LiB2AsO6 [R-3]; DFT-r2SCAN; DOS effective mass m_d* of the conduction band: 1.1 m_0; effective DOS N_c (T = 300 K): 2.9e+19 cm⁻³; energy of the next conduction band above the lowest one: 3.75 eV; m_h*: 2.8 m_0; hole DOS effective mass: 8.4 m_0; effective density of states for holes at T = 300 K: 6.1e+20 cm⁻³
Pt(111) on a rutile-type SiO2(100) substrate; r2SCAN+rVV10 with HSE06 band edges; Schottky barrier Φ_n: 3.18 eV [experiment: Pt on SiO2 (amorphous): Schottky barrier for electrons = 4.4 eV (film)]
C15H16O4 [P21]; r2SCAN+rVV10 shifted to the HSE06 gap; long-wavelength limit of the optical refractive index n_∞: 1.68; electronic dielectric constant: 2.82; real part of the complex refractive index at 589 nm: 1.71; long-wavelength refractive-index anisotropy: 0.054; birefringence at 589 nm: 0.059; Abbe number (ν_d): 31
Sr3ScTa2O9 [P-3m1]; DFT-r2SCAN; second-order elastic constant C11: 298 GPa; second-order elastic constant C12: 107 GPa; second-order elastic constant C13: 126 GPa; second-order elastic constant C33: 282 GPa; second-order elastic constant C44: 112 GPa; second-order elastic constant C14: -24.9 GPa
SrLaZn10 [Pmmm], (011) surface plane, top layer a half layer of Zn, then SrLaZn2; DFT-r2SCAN; vacuum work function: 3.4 eV
Er4Sb3 [I-43d]; r2SCAN+rVV10; Er–Sb nearest-neighbor distance: 3.02 Å
Ba4Nb2TeO12 [R3m], holes; HSE06 with spin–orbit coupling (remark: The holes are so heavy that they may hop rather than move in bands, which the calculation assumes); thermoelectric power at 900 K and a carrier density of 1e+18 cm⁻³: 840 μV K⁻¹; thermoelectric power at 900 K and a carrier density of 1e+19 cm⁻³: 642 μV K⁻¹; thermoelectric power at 900 K and a carrier density of 1e+20 cm⁻³: 443 μV K⁻¹; thermoelectric power at 900 K and a carrier density of 1e+21 cm⁻³: 242 μV K⁻¹
GaP, F migration by the interstitial mechanism, zinc-blende, charge -1; DFT-HSE06 (remark: not checked against measurements); E_mig for diffusion in three dimensions: 1.09 eV
Zn3Ru4O12 [Im-3]; DFT-r2SCAN; calculated density: 6.41 g/cm^3; ΔE vs. competing phases: 93 meV atom⁻¹; cohesive energy: 4.55 eV/atom; DOS at the Fermi level: 0.24 per eV per atom
V2Al [Cmcm]; DFT-r2SCAN; E_form: -0.2 eV/atom
TlSrPO4 [P21/m]; DFT-HSE06; theoretical band gap: 5.5 eV
Ti3Sb [Cmcm]; DFT-r2SCAN; E_form: -0.4 eV/atom